First-principles data

compound	space group	case	functional	limiting barrier from InP by HSE06 [eV]	barrier for holes from InP by HSE06 at the most stable face [eV]	barrier for electrons from InP by HSE06 at the most stable face [eV]
olivine-type cadmium orthogermanate	Pnma	(100) surface	band alignment (HSE06, as a correction to r2SCAN+rVV10)	0.09	1.31	0.09